Computed values

Calculations on a (100) slab of triclinic Ag3FeF8 (silver iron fluoride) (No. 1) (terminated by 4 F over Ag2Fe, from the bulk band edges) with HSE06 hybrid DFT yield a surface ionization energy of 9.1 eV.
With r2SCAN+SOC, we obtain for Nb5Mn (P4/mmm) a density of states within about 0.4 eV of the Fermi level of 0.938 states/eV per atom.
With DFT (PBEsol), we obtain for monoclinic Ca-Ag-Mn-Ni compound Ca2Ag2MnNi7 (No. 6) a density of states within about 0.4 eV of the Fermi level of 0.982 states/eV per atom, a spin polarisation near the Fermi level of 5.97 % and a largest spin moment on one atom of 3.256 μB.
With DFT (PBEsol), we obtain for tetragonal Pt-Pd-Zn compound PtPdZn (No. 107) an elastic Debye temperature of 296.7 K.
With r2SCAN+rVV10, we obtain for P-4m2 CdZnTe2(100) [zincblende (110)] on R-3c LaAlO3(10-14) a work of separation of 0.65 J/m², a shortest distance across of 1.97 Å and an interface dipole of 0.69 eV.
With r2SCAN+rVV10, we obtain for cubic gallium nitride (110)/yttrium fluoride (010) a work of separation of 1.22 J/m², a shortest distance across of 1.94 Å and an interface dipole of 0.41 eV.
Calculations on Rb2MnSnO4 (I-4) with r2SCAN+U shifted to the HSE06 gap yield a computed onset above band gap of 0.12 eV, an onset of direct absorption at 10 per μm of 4.17 eV, a direct absorption at 589 nm of 0.00 per μm and an efficiency of an ideal solar cell 0.5 μm thick by direct absorption of 12.7 %.
Calculations on monoclinic Li2GaScO4 (lithium gallium scandium oxide) (No. 10) with HSE06 hybrid DFT yield a lowest optical phonon at the zone centre (negative if imaginary) of 118.2 cm⁻¹.